First-principles data

| Formula | Space group | Functional | Remark | Result |
|---|---|---|---|---|
| monoclinic Rb2SmTmS4 | P2/m, #10 | r²SCAN+rVV10 | 4f levels left out | ΔE_hull 5 meV atom⁻¹; crystallographic density Dx 4.73 g/cc |
| hexagonal K2Se2 | P-62m, #189 | r²SCAN+rVV10 | - | ΔE_hull 0.0 meV atom⁻¹; cohesive energy of the solid 2.92 eV per atom; crystallographic density Dx 2.90 g/cc |
| monoclinic K2SnI2Cl2 | C2/m, #12 | r²SCAN+rVV10 | - | ΔE_hull 45 meV atom⁻¹; cohesive energy of the solid 3.04 eV per atom; crystallographic density Dx 3.34 g/cc; formation enthalpy with spin-orbit coupling -1.476 eV per atom |
| trigonal BaBiInBr6 | P-31c, #163 | r²SCAN+rVV10 | - | ΔE_hull 106 meV atom⁻¹; cohesive energy of the solid 3.13 eV per atom; crystallographic density Dx 4.45 g/cc; formation enthalpy with spin-orbit coupling -1.270 eV per atom |